crystal & space group & method & result \\
\hline
Ba$_2$BrCl$_3$ & P-4m2, #115 & r2SCAN with spin–orbit coupling & SOC-induced valence-band spin splitting 0.00 meV; conduction-electron spin splitting 0.00 meV \\
CaSi2O5 & P-1 & r2SCAN with spin–orbit coupling & SOC-induced valence-band spin splitting 0.00 meV; VB spin-splitting coefficient α 0.00 eV Å; conduction-electron spin splitting 0.00 meV; spin-splitting strength α in the conduction band 0.00 eV Å \\